Calculated properties

HfZrNi (space group Fddd) by r2SCAN meta-GGA -> width of the energy range where the principal components of Re ε differ in sign 0.00 eV, mean imaginary part of the interband dielectric function from 800 to 2500 nm 59